{"compound": "NbAl₇", "space_group": "Fm3̄m", "method": "rSCAN", "conventional cell volume (Z = 4) [Å³]": 512.8}
{"compound": "GaAl₂N₃", "space_group": "I4̄m2", "method": "PBEsol", "conventional cell volume (Z = 2) [Å³]": 129.3}
{"compound": "LaYTe₂N₆", "space_group": "Amm2", "method": "PBEsol", "volume of the conventional unit cell [Å³]": 301.1, "number of atoms in the cell": 20}
{"compound": "Y₂FeIr₄Ge₃", "space_group": "P4̄m2", "method": "r2SCAN", "cell volume (Z = 1) [Å³]": 174.9, "volume per atom [Å³]": 17.49}
{"compound": "Mg₃Y₃IrSi₂", "space_group": "P6̄2m", "method": "PET-OMat-S (machine-learned potential)", "unit cell volume (9 atoms) [Å³]": 191.3}
{"compound": "Cu5InO4", "space_group": "P21/c", "method": "r2SCAN+rVV10", "unit cell volume [Å³]": 1042, "number of formula units Z": 8}
{"compound": "RbLiMgO2", "space_group": "C2/m", "method": "r2SCAN", "unit cell volume [Å³]": 277.8, "number of formula units Z": 4}
{"compound": "WC-type TaC", "method": "LDA", "unit cell volume (2 atoms) [Å³]": 22.13}
{"compound": "La₂Al₄SnSi₃", "space_group": "Amm2", "method": "HSE06", "conventional cell volume [Å³]": 412.1, "number of formula units Z": 2}
{"compound": "TaWV₂Ge₂", "space_group": "P4mm", "method": "HSE06", "volume of the conventional unit cell (6 atoms) [Å³]": 88.20}
{"compound": "hexagonal perovskite Ba₅Ta₄O₁₅", "method": "rev-vdW-DF2", "cell volume V (Z = 1) [Å³]": 344.9, "volume per atom [Å³]": 14.37}
{"compound": "Ba5ZnGa2", "space_group": "I4/mcm", "method": "r2SCAN", "unit-cell volume (Z = 4) [Å³]": 1324}
{"compound": "Ba₈CaSe₃Te₆", "space_group": "P31m", "method": "PET-MAD-S 1.6 (machine-learned potential)", "volume of the unit cell (18 atoms) [Å³]": 716.8}
{"compound": "BaNiPbSn₃", "space_group": "Cmcm", "method": "r2SCAN", "unit cell volume [Å³]": 628.1, "number of formula units Z": 4}
{"compound": "GeSb2Se4", "space_group": "R3m", "method": "LDA", "unit cell volume (hexagonal axes) [Å³]": 510.2, "number of formula units Z": 3}
{"compound": "Ca₃₈Mn₇Bi₁₅N₁₅", "space_group": "P4/mmm", "method": "r2SCAN+rVV10", "cell volume (75 atoms) [Å³]": 1640}